HISS run on CdIn3Sr2 [Cm] finished: conventional cell volume = 354.4 Å³, number of formula units Z = 2
r²SCAN run on HfO4W [I4_1md] (remark: doubtful) finished: conventional cell volume (24 atoms) = 284.4 Å³, volume per atom = 11.85 Å³
PET-MAD-S 1.6 (machine-learned potential) run on stannite copper cadmium tin sulfide [I-42m] finished: conventional cell volume = 339.6 Å³, number of atoms in the cell = 16
r²SCAN run on Ag4Ge3Pt17 [P-1] finished: conventional cell volume = 748.3 Å³, number of atoms in the cell = 48
HISS run on Mo4Nb2Ti3 [P-3m1] finished: conventional cell volume (Z = 1) = 145.8 Å³
r²SCAN run on AlMg2NO2 [Cmc2_1] finished: conventional cell volume (24 atoms) = 273.7 Å³
PBEsol run on BaCo4P8Sr [P4/mmm] finished: conventional cell volume (14 atoms) = 231.1 Å³
HSE03 run on CaGa2In2Ti2 [Imm2] finished: conventional cell volume = 281.8 Å³, number of atoms in the cell = 14
PBEsol run on BaCuF6Ni [C2] finished: conventional cell volume = 270.4 Å³, number of atoms in the cell = 18, volume per atom = 15.02 Å³
r²SCAN run on NbO4Re [I4_1md] finished: conventional cell volume (Z = 4) = 271.4 Å³
PBEsol+D3(BJ) run on InSnAs [F-43m] finished: conventional cell volume (12 atoms) = 321.4 Å³
r²SCAN run on AgAu [R-3m] finished: conventional cell volume (hexagonal axes, Z = 3) = 104.3 Å³, volume per atom = 17.38 Å³
PBE run on PtSi (platinum silicide) [P2_13] finished: conventional cell volume = 121.8 Å³, number of formula units Z = 4
r²SCAN run on KRhTlH7 [Cm] finished: conventional cell volume (20 atoms) = 288.6 Å³
r²SCAN run on IrLi2Si3 [P6_3/mmc] finished: conventional cell volume = 169.2 Å³, number of atoms in the cell = 12
r²SCAN run on C2Ti3 [C2/m] finished: conventional cell volume (20 atoms) = 242.5 Å³
r²SCAN run on HfO4Pd [Cmmm] finished: conventional cell volume = 139.4 Å³, number of formula units Z = 2
r²SCAN run on AlNSiTi [P6_3mc] finished: conventional cell volume = 96.01 Å³, number of formula units Z = 2
PBEsol run on FeHf2PtSb2 [I-42d] finished: conventional cell volume = 468.8 Å³, number of atoms in the cell = 24, volume per atom = 19.53 Å³
PET-OMAD-S+D3(BJ) (machine-learned potential) run on Al5N6Sc [P31m] finished: conventional cell volume = 129.5 Å³, number of formula units Z = 1
rigid-ion Morse (force field) run on GeO8Sc4 [C2/m] finished: conventional cell volume (Z = 2) = 337.1 Å³
r2SCAN+rVV10 run on ZnC2 (zinc acetylide) [P-3m1] finished: conventional cell volume (Z = 2) = 68.46 Å³
r2SCAN+rVV10 run on AsCuS2Sc2 [R3m] finished: conventional cell volume (hexagonal axes, 18 atoms) = 337.5 Å³
PET-OMat-S+D3(BJ) (machine-learned potential) run on Li6S2HCl [C2] finished: conventional cell volume = 319.7 Å³, number of formula units Z = 2, volume per atom = 15.98 Å³
r²SCAN run on Bi2O6Ru [C2/m] finished: conventional cell volume (Z = 4) = 474.8 Å³, volume per atom = 13.19 Å³
PET-OMat-S (machine-learned potential) run on O5TaW [Amm2] finished: conventional cell volume = 199.1 Å³, number of formula units Z = 2
r²SCAN run on Pd5SiSn [P4/mmm] finished: conventional cell volume = 109.6 Å³, number of atoms in the cell = 7, volume per atom = 15.65 Å³
HSE06+D3(BJ) run on C6H6Br2N2O [P-1] finished: conventional cell volume (Z = 2) = 407.6 Å³, volume per atom = 11.99 Å³
rVV10 run on S6Se4VW4 [P3m1] finished: conventional cell volume (15 atoms) = 293.4 Å³, volume per atom = 19.56 Å³
r2SCAN+rVV10 run on AsInSe [Cmc2_1] finished: conventional cell volume (24 atoms) = 713.8 Å³
r²SCAN run on Ta2ReCo [Fm-3m] finished: conventional cell volume (Z = 4) = 248.2 Å³
r2SCAN+rVV10 run on AsGeSe [Pnna] finished: conventional cell volume = 617.1 Å³, number of formula units Z = 8, volume per atom = 25.71 Å³